compound, symmetry, functional, result
ordered FeAs0.5Sb0.5, "Amm2, no. 38", DFT-PBEsol, cell volume V 359.8 Å³; number of atoms in the cell 24
Ag2ZnSiO4, "Pc, no. 7", DFT-PBE, unit cell volume 216.0 Å³; number of formula units Z 2; volume per atom 13.50 Å³
Ru4GeP, "P4mm, no. 99", DFT-r2SCAN, unit-cell volume (Z = 1) 84.59 Å³; volume per atom 14.10 Å³
PtSO4, P42/m, DFT-r2SCAN, volume of the conventional unit cell 164.9 Å³; number of formula units Z 2; volume per atom 13.74 Å³
KAlTe2, "I-42d, no. 122", DFT-r2SCAN, cell volume (Z = 4) 581.8 Å³
MgLa2TiO6, P21/c, DFT-HSE06, unit-cell volume 243.0 Å³; number of formula units Z 2
tungsten oxytrichloride, "C2, no. 5", r2SCAN+U+rVV10, unit cell volume 1014 Å³; number of formula units Z 8; volume per atom 25.34 Å³
PtAgCuAl, "Pmmm, no. 47", DFT (LDA), volume of the conventional unit cell 55.45 Å³; number of formula units Z 1
epsilon-indium monoselenide, -, PET-OMAD-S+D3(BJ) (machine-learned potential), volume of the unit cell 218.6 Å³; number of formula units Z 4; volume per atom 27.32 Å³
La3YGe2, "Immm, no. 71", DFT-r2SCAN, volume of the unit cell (12 atoms) 355.4 Å³
Cs2AgMnS4, Fddd, r2SCAN+rVV10, volume of the unit cell (Z = 8) 1874 Å³
RhCu2Sn, C2/m, optPBE-vdW, cell volume V (8 atoms) 119.6 Å³